Calculated properties

## AcZn2PAs4 (I-42m)
DFT-r2SCAN results
remark: doubtful
ΔEf: -0.52 eV atom⁻¹

## BaCa₅Au₆ (P2/m)
DFT-r2SCAN results
remark: metallic, and in good metals electrons carry most of the heat
K/G: 2.63
P-wave velocity VP: 2.99 km s⁻¹
sound velocity vT (shear mode): 1.50 km s⁻¹
average sound velocity: 1.69 km s⁻¹
Debye characteristic temperature: 172 K
κph,min: 0.39 W/m-K

## Ag₂NbV₂S₆ (P1̄)
DFT-r2SCAN results
electron density-of-states effective mass: 3.2 m0
effective density of states for electrons at T = 300 K: 1.4e+20 cm^-3
E(next same-spin CB) − E(lowest CB): 0.01 eV
hole effective mass: 1.4 m0
mh* (DOS): 1.3 m0
effective density of states for holes at T = 300 K: 3.6e+19 cm^-3

## Sr₃Ge₄ (Immm)
DFT-r2SCAN results
ΔEf: -0.61 eV atom⁻¹